- Sc3Ag in Imma: r²SCAN mass per unit volume 4.53 g/cm³, cohesive energy (E_coh) 3.86 eV/atom, DOS at the Fermi level 0.349 per eV per atom
- Mg2Ti3 in Cmcm: r²SCAN mass per unit volume 3.31 g/cm³, formation energy with respect to competing phases 32 meV per atom, cohesive energy (E_coh) 3.46 eV/atom, DOS at the Fermi level 0.71 per eV per atom
- amorphous As33Te67: r²SCAN+rVV10 (remark: a learned potential made the glass) mass density ρm 5.450 g/cm³, elastic modulus 18.004 GPa, average coordination number 2.433, avg. bond length 2.694 Å, formation energy per atom 0.122 eV/atom
- amorphous Ag24Si17Ge7Te52: r²SCAN+rVV10 (remark: a learned potential made the glass) mass density ρm 5.967 g/cm³, elastic modulus 33.884 GPa, average coordination number 3.930, avg. bond length 2.740 Å, formation energy per atom 0.031 eV/atom
- a-ZnSnOx (Zn:Sn = 80:20): r²SCAN+rVV10 (remark: a learned potential made the glass) dens. 5.87 g/cm³
- SrAl2O4 in P2_1/m: PBEsol mass per unit volume 4.407 g/cm³, mean NN distance 1.974 Å, cell length a 5.623 Å, b 3.838 Å, c lattice constant 7.316 Å, lattice angle β of the conventional cell 101.1 degrees
- WNiCu2 in P-3: r²SCAN mass per unit volume 12.40 g/cm³, formation energy with respect to competing phases 73 meV per atom, cohesive energy (E_coh) 5.05 eV/atom, DOS at the Fermi level 0.50 per eV per atom
- CuZnV2O6 in P1: r²SCAN+U mass per unit volume 5.35 g/cm³, formation energy with respect to competing phases 32 meV per atom
- CeAl in Pm-3m: r²SCAN mass per unit volume 5.42 g/cm³, formation energy with respect to competing phases 63 meV per atom, cohesive energy (E_coh) 4.13 eV/atom, DOS at the Fermi level 0.23 per eV per atom [lab value: CeAl (CeAl type, Cmcm): density = 5.43 g/cm³ (from lattice constants)]
- a-Se0.64Ge0.21Sn0.15: r²SCAN+rVV10 (remark: a learned potential made the glass) dens. 4.61 g/cm³
- BaNaN in I4mm: PBEsol mass per unit volume 4.816 g/cm³, mean NN distance 2.456 Å, cell length a 3.939 Å, c lattice constant 7.747 Å, average Na-site bond length (first coordination sphere) 2.358 Å
- YCuSi in P63/mmc: r²SCAN mass per unit volume 5.37 g/cm³, formation energy with respect to competing phases -66 meV per atom, cohesive energy (E_coh) 4.96 eV/atom, DOS at the Fermi level 0.41 per eV per atom
- BaIn2Te4 in Cccm: r²SCAN+rVV10 mass per unit volume 5.51 g/cm³, formation energy with respect to competing phases -56 meV per atom, cohesive energy (E_coh) 3.46 eV/atom
- SnSe2 in I4/mcm: r²SCAN mass per unit volume 5.915 g/cm³, mean NN distance 2.635 Å, cell length a 6.414 Å, c lattice constant 7.552 Å, average distance from the Sn site to its 8 nearest neighbors 3.141 Å [lab value: SnSe2 (trigonal, P-3m1): density = 6.01 g/cm³]
- a-La0.32Lu0.3Al0.2Hf0.18O1.59: r²SCAN+rVV10 (remark: a learned potential made the glass) mass density ρm 7.277 g/cm³, elastic modulus 116.045 GPa, avg. CN of cations 6.013, avg. bond length 2.250 Å, formation energy per atom -3.643 eV/atom
- Ba2PdO3 in Immm: r²SCAN mass per unit volume 6.78 g/cm³, formation energy with respect to competing phases -59 meV per atom, cohesive energy (E_coh) 4.98 eV/atom
- ZnMoO4 in P2/c: r²SCAN mass per unit volume 5.72 g/cm³, formation energy with respect to competing phases -26 meV per atom, cohesive energy (E_coh) 5.06 eV/atom [lab value: ZnMoO4 (P-1): density = 4.34 g/cm³]
- BaNiRhSb2 in I-4m2: r²SCAN mass per unit volume 7.48 g/cm³
- AgBiSiSe4 in P1: PBEsol mass per unit volume 5.890 g/cm³, mean NN distance 2.405 Å, cell length a 6.716 Å, b 6.854 Å, c lattice constant 12.98 Å
- Ag2CdSnTe2Se2 in P1: r²SCAN mass per unit volume 5.78 g/cm³, formation energy with respect to competing phases 10 meV per atom, cohesive energy (E_coh) 2.80 eV/atom
- Ru3AsP in P3m1, 1 + 1 superlattice: r²SCAN mass per unit volume 9.345 g/cm³, mean NN distance 2.361 Å, cell length a 3.869 Å, c lattice constant 5.608 Å, average bond length from P to its 7 closest atoms 2.423 Å, average bond length from As to its 7 closest atoms 2.466 Å
- Sc2YAlN4 in Cm: HSE06 mass per unit volume 4.629 g/cm³, mean NN distance 2.095 Å, cell length a 13.44 Å, b 4.543 Å, c lattice constant 9.230 Å, lattice angle β of the conventional cell 90.06 degrees
- Cs6Ti7Te14 in R-3: r²SCAN mass per unit volume 5.26 g/cm³, formation energy with respect to competing phases 77 meV per atom, cohesive energy (E_coh) 3.55 eV/atom, DOS at the Fermi level 0.29 per eV per atom
- Y2BiO5 in P21/c: r²SCAN mass per unit volume 7.07 g/cm³
- NbS2 in P6_3mc: r²SCAN+rVV10 mass per unit volume 4.42 g/cm³ [lab value: NbS2 (phase not stated): density = 4.4 g/cm³]
- Cu2RuO6 in P6_3/mcm: r²SCAN mass per unit volume 6.03 g/cm³, formation energy with respect to competing phases 308 meV per atom, cohesive energy (E_coh) 3.91 eV/atom, DOS at the Fermi level 0.52 per eV per atom
- AuGaSSe in P63mc: r²SCAN+D3(BJ) mass per unit volume 6.912 g/cm³, mean NN distance 2.422 Å, cell length a 3.675 Å, c lattice constant 15.52 Å, average distance from the Au site to its 4 nearest neighbors 2.495 Å
- Sc2NiAs2 in P63/mmc: r²SCAN mass per unit volume 5.58 g/cm³
- KAl5S8 in C2/m: r²SCAN mass per unit volume 2.71 g/cm³
- Ti3AlB4 in Pmmm: r²SCAN+rVV10 mass per unit volume 4.35 g/cm³, formation energy with respect to competing phases 38 meV per atom, cohesive energy (E_coh) 6.38 eV/atom, DOS at the Fermi level 0.35 per eV per atom
- BaAs2O6 in P4_132: r²SCAN mass per unit volume 5.37 g/cm³, formation energy with respect to competing phases 52 meV per atom, cohesive energy (E_coh) 4.59 eV/atom
- Cr2CoPd9 in P4/mmm: r²SCAN mass per unit volume 10.6 g/cm³